Crystal & Space group & System & Method & Remark & Result \\
\hline
MgLaPdSi$_2$ & I-4m2 & - & DFT-LDA & - & computed band gap 0.00 eV \\
Fm-3m CaS(100) on P-3m1 BaMg2Bi2(0001) & - & - & r2SCAN+rVV10 & - & work of separation 0.823 J/m²; shortest distance across 2.55 Å; interface dipole -1.00 eV \\
Rh$_8$Zn$_5$B$_4$ (130) & Cmmm & top layer Zn, then Zn and Rh and, on the other side, top layer B, then B and Rh & r2SCAN meta-GGA & - & mean surface energy 1.90 J/m²; mean tensile surface stress averaged over directions 1.1 N/m \\
Hf$_3$MnIr$_2$ & Cmmm & - & r2SCAN meta-GGA & - & volume 16.8 Å³/atom \\
CaPdGe & P2$_1$/c & on the lattice of CaPdSi & GGA-PBEsol & - & elastic Debye temperature 282.3 K \\
La$_3$O$_3$S & R-3 & - & r2SCAN shifted to the HSE06 gap & - & computed onset above band gap 0.19 eV; onset of direct absorption at 10 per μm 1.18 eV; direct absorption at 589 nm 15 per μm; efficiency of an ideal solar cell 0.5 μm thick by direct absorption 24.7 % \\
Sc$_7$Pd$_2$Te$_2$ & Imm2 & - & r2SCAN meta-GGA & - & magnetisation 0.032 T; spin polarisation at Fermi level 3 % \\
Ba$_2$Sc$_2$Sb$_2$S & I4/mmm & - & r2SCAN+rVV10 & - & unscreened plasma energy of free electrons 2.14 eV; least unscreened plasma energy over polarisations 1.50 eV; lowest plasmon 11.47 eV; sunlight absorbed by an opaque piece 64 %; daylight through a 10 nm film 45 %; width of hyperbolic range 0.00 eV \\
Bi$_2$PN & P2$_1$ & - & r2SCAN+rVV10 & - & formation energy -0.02 eV/atom \\
YFe$_5$ & F-43m & - & r2SCAN meta-GGA & - & states at the Fermi level per eV per atom of its element (Y 4d) 0.51; states at the Fermi level per eV per atom of its element (Fe 3d) 0.97 \\
NdBi$_2$O$_4$Br & P4/mmm & point defect Nd$_{\mathrm{Bi}}$ & r2SCAN with HSE06 band edges & Its formation energy is below zero at every Fermi level, so either the crystal takes up this defect in bulk, or a competing phase that would limit it isn't listed & unpaired electrons outside 4f shells (charge +3) 1; unpaired electrons outside 4f shells (charge +2) 0.00; unpaired electrons outside 4f shells (charge 0) 0.00 \\
Na5Al3F14 & P4/mnc & - & r2SCAN meta-GGA & - & nearest neighbours (Al–F) 1.79 Å; nearest neighbours (Na–F) 2.24 Å \\
Mg$_6$Pt$_2$Sn & Immm & - & r2SCAN meta-GGA & - & interband ε2 (0.5 eV) 133; interband ε2 (0.75 eV) 87; interband ε2 (1 eV) 57; interband ε2 (1.25 eV) 39; interband ε2 (1.5 eV) 28; interband ε2 (2 eV) 16 \\
Mg2Rh5B2As & P4/mbm & - & r2SCAN meta-GGA & - & computed band gap 0.00 eV \\
CaRu$_2$Sn$_2$B & P4/mmm & - & r2SCAN meta-GGA & - & states at Fermi level with spin-orbit coupling 0.32 per eV per atom \\
CsWSbO$_6$ & Ima2 & - & r2SCAN meta-GGA & - & energy above hull 0.0 meV/atom; cohesive energy 5.25 eV/atom; density 6.45 g/cm³; formation energy with spin-orbit coupling -2.097 eV/atom \\